Simulation summary

r2SCAN gives AlB2-type manganese diboride a cell volume V of 23.61 Å³, a number of formula units Z of 1 and a volume per atom of 7.870 Å³.
r2SCAN gives C3 Mo1 Si1 Ta1 [P3m1] a unit cell volume (6 atoms) of 74.33 Å³ and a volume per atom of 12.39 Å³.
PBE+U predicts that K2V2Sb2O7 [P-3m1] has a unit cell volume of 262.6 Å³, a number of formula units Z of 1 and a volume per atom of 20.20 Å³.
PBE gives C1 Ge1 N8 Si2 Sn2 [Pm] a unit cell volume of 169.4 Å³, a number of formula units Z of 1 and a volume per atom of 12.10 Å³.